Computed values

crystal  space group  functional  remark  result
LaScSe2  R3m, rhombohedral  r2SCAN+SOC  -  unit cell volume (hexagonal axes) 293.3 Å³; number of atoms in the cell 12
Ir2Pt6BeSi3  R3m, rhombohedral  r2SCAN  -  cell volume (hexagonal axes) 529.2 Å³; number of atoms in the cell 36; volume per atom 14.70 Å³
Sc5PtNi4  P4/mmm, tetragonal  r2SCAN+rVV10  -  unit-cell volume 158.7 Å³; number of formula units Z 1
LaNi2Si2O  I4/mmm, tetragonal  r2SCAN  -  unit cell volume (Z = 2) 174.1 Å³; volume per atom 14.51 Å³
Bi2Se3  P-421c  SevenNet-l3i5 (machine-learned potential)  -  unit-cell volume (Z = 4) 705.7 Å³
Mo2S3Se  P3m1, trigonal  PBE+D3(BJ)  -  conventional cell volume (6 atoms) 107.0 Å³
LaNdWO6  I41cd  r2SCAN  -  volume of the conventional unit cell 1056 Å³; number of formula units Z 8; volume per atom 14.66 Å³
CdZnSSe  P3m1, trigonal  PET-MAD-S 1.6+D3(BJ) (machine-learned potential)  -  conventional cell volume 94.19 Å³; number of formula units Z 1
CrPoI  P-3m1  r2SCAN+rVV10  -  volume of the conventional unit cell 183.1 Å³; number of formula units Z 2; volume per atom 30.52 Å³
BaY2SnSe6  Ima2, orthorhombic  r2SCAN  -  cell volume V (80 atoms) 2195 Å³
HgCN2  I-42d  PET-OMat-S (machine-learned potential)  -  volume of the conventional unit cell (32 atoms) 564.4 Å³
YInS3  P2_1/m, monoclinic  r2SCAN+rVV10  -  cell volume V (10 atoms) 272.9 Å³
Fe2PtPdNi2  P4/mmm, tetragonal  EAM (force field)  doubtful: it relaxed to a cell whose proportions differ from the given one's by over 8%  unit cell volume 73.16 Å³; number of formula units Z 1; volume per atom 12.19 Å³
Ti2RuPdSb2  I-42d  r2SCAN  -  unit-cell volume 463.2 Å³; number of atoms in the cell 24; volume per atom 19.30 Å³
LiAsSe2  P2_1/c, monoclinic  r2SCAN+rVV10  -  unit-cell volume 349.1 Å³; number of formula units Z 4
RuFeSi4  R-3m  MACE-MPA-0 (machine-learned potential)  -  unit cell volume (hexagonal axes) 255.4 Å³; number of atoms in the cell 18
BaAl2Te4  P4/nbm, tetragonal  r2SCAN  -  volume of the unit cell 504.7 Å³; number of formula units Z 2; volume per atom 36.05 Å³
Sn2GeI6  Fddd, orthorhombic  r2SCAN+rVV10  -  unit cell volume (Z = 8) 2858 Å³
silver sulfide bromide  Cmcm, orthorhombic  r2SCANh  -  unit cell volume 905.2 Å³; number of atoms in the cell 40
MgPdAl  Pbcm, orthorhombic  r2SCAN  -  cell volume V (Z = 4) 205.2 Å³
BaCu2Al  R-3m, rhombohedral  SevenNet-l3i5 (machine-learned potential)  -  volume of the unit cell (hexagonal axes) 283.1 Å³; number of atoms in the cell 12; volume per atom 23.59 Å³
ZrWO4  Pc  PET-MAD-S 1.6 (machine-learned potential)  -  volume of the unit cell 132.6 Å³; number of formula units Z 2; volume per atom 11.05 Å³
NaCl-type strontium selenide  -  PBE  -  conventional cell volume (8 atoms) 248.8 Å³
Na3Si3N5  P2_1, monoclinic  HSE06  -  unit-cell volume 497.2 Å³; number of formula units Z 4